Computed values

GGA-PBE gives SiSbAsO₇ (P6₃) a volume of the unit cell (Z = 2) of 287.7 Å³ and a volume per atom of 14.38 Å³. GGA-PBEsol predicts that Mn2ZnAl (P4/mmm) has a volume of the unit cell (4 atoms) of 51.04 Å³. GGA-PBEsol predicts that Li2AlRhO4 (P2/m) has a volume of the unit cell of 69.62 Å³, a number of atoms in the cell of 8 and a volume per atom of 8.702 Å³. r²SCAN gives Ti₂NbPb (P4/mmm) a volume of the unit cell of 75.16 Å³, a number of formula units Z of 1 and a volume per atom of 18.79 Å³.